Computed values

At the r2SCAN+D3(BJ)-ATM level, tetragonal LaAuCdGe2 in I-4m2, no. 119 shows a unit cell volume (10 atoms) of 215.2 Å³ and a volume per atom of 21.52 Å³. According to vdW-DF3-opt1, Sc3Sn in P63/mmc has a unit cell volume of 175.5 Å³ and a number of atoms in the cell of 8. According to r2SCAN+rVV10, rhombohedral Zr2TiTe6 in R-3, no. 148 has a unit cell volume (hexagonal axes, Z = 3) of 803.1 Å³. At the rev-vdW-DF2 level, trigonal (SF3)(BF4) in P3m1, no. 156 shows a unit cell volume (9 atoms) of 136.7 Å³. At the r2SCAN+rVV10 level, cubic MgNbCo2 in Fm-3m, no. 225 shows a unit cell volume of 216.7 Å³ and a number of formula units Z of 4. According to r²SCAN, tetragonal Cu8Sn in I4/mmm, no. 139 has a unit cell volume (18 atoms) of 226.5 Å³. According to GGA-PBEsol, orthorhombic Co2PtMn in Pmmm, no. 47 (remark: not the ground state) has a unit cell volume (Z = 1) of 46.17 Å³. At the MS0 level, cubic Cs2NaAlBr6 in Fm-3m, no. 225 shows a unit cell volume of 1312 Å³ and a number of formula units Z of 4.